rubidium tetrahydridoborate [Fm-3m, No. 225] by r2SCAN+rVV10 -> heat of formation -0.38 eV/atom; vs experiment: RbBH4 (face-centred cubic, Fm-3m): formation enthalpy = -59 kcal/mol (298 K)
AlTa₃ [Pm-3n, No. 223] by r²SCAN -> heat of formation -0.15 eV/atom; vs experiment: AlTa3 (phase not stated): formation enthalpy = -37.2 kJ/mol (298 K, Knudsen effusion mass spectrometry)
Ti₃CrN₄ [Pm-3m, No. 221] by GGA-PBE -> heat of formation -1.39 eV/atom
CuBa₂O₂I [R-3m, No. 166] by GGA-PBEsol -> heat of formation -2.05 eV/atom
AgCuGe2 [P-3m1] by GGA-PBEsol -> heat of formation 0.10 eV/atom
BeLiRbF₄ [F-43m, No. 216] by r²SCAN -> heat of formation -3.30 eV/atom
Bi₂Ca₂Ba [Pnma, No. 62] by r2SCAN+rVV10 -> heat of formation -1.06 eV/atom
TaHfC₂ [P4/nmm, No. 129] by MACE-MPA-0 (machine-learned potential) -> heat of formation -0.86 eV/atom
K3B6O10Br [R3m] by r²SCAN -> heat of formation -2.54 eV/atom
Al₄CoFe₄W [P4/nmm, No. 129] by r²SCAN -> heat of formation -0.22 eV/atom
divanadium pentoxide [C2/m, No. 12] by r2SCAN+rVV10 -> heat of formation -2.46 eV/atom; vs experiment: V2O5 (Pmmn): formation enthalpy = -373 kcal/mol (298 K)
SnSr₂ [Pnma, No. 62] by r²SCAN -> heat of formation -0.75 eV/atom
ZnAu₄RhLa₃ [Amm2, No. 38], no spin by r²SCAN -> heat of formation -0.81 eV/atom
SnAg₂EuSe₄ [I222, No. 23] by r2SCAN+rVV10 -> heat of formation -0.78 eV/atom
SnIF [Pmn2₁, No. 31] by r2SCAN+rVV10 -> heat of formation -1.46 eV/atom
Na2Al2O(BO3)2 [P312] by r²SCAN -> heat of formation -2.77 eV/atom
ScB₃N₄ [P-43m, No. 215] by PET-OMAD-S (machine-learned potential) -> heat of formation -0.79 eV/atom
TaHfSi [Ima2, No. 46] by vdW-DF2 -> heat of formation -0.42 eV/atom
SrCoO2 [Pnma] by r2SCAN+U -> heat of formation -2.16 eV/atom
cubic tripotassium antimonide by r2SCAN+rVV10 -> heat of formation -0.55 eV/atom; vs experiment: K3Sb (hexagonal DO18, P63/mmc): formation enthalpy = -0.487 eV/atom (298 K)
KSbF₄ [P-42₁m, No. 113] by r2SCAN+rVV10 -> heat of formation -2.75 eV/atom
arsenic [I-43d, No. 220] by GGA-PBE -> heat of formation 0.36 eV/atom; vs experiment: As (yellow): formation enthalpy = 14.6 kJ/mol (298 K)
SnSr₃S [R-3c, No. 167] by r²SCAN -> heat of formation -1.34 eV/atom
DySI [Pmmn, No. 59] by r²SCAN -> heat of formation -2.10 eV/atom
AlSr₂H₄I₃ [P2₁, No. 4] by r²SCAN -> heat of formation -1.00 eV/atom
Ag₃Yb [Pmmn, No. 59] by GGA-PBE -> heat of formation -0.22 eV/atom
LaNaCs₂Sb₂ [Ibam, No. 72] by r²SCAN -> heat of formation -0.88 eV/atom
OsCuO₂ [R-3m, No. 166], no spin by r²SCAN -> heat of formation -0.39 eV/atom
AlNiMn₂ [I-4m2, No. 119] by r2SCAN+rVV10 -> heat of formation -0.32 eV/atom
B11 AgZr by rVV10 -> heat of formation -0.13 eV/atom
GaPdMn [P6₃/mmc, No. 194] by r²SCAN -> heat of formation -0.49 eV/atom
CuNa₂RbO₂ [Pnnm, No. 58] by r²SCAN -> heat of formation -1.22 eV/atom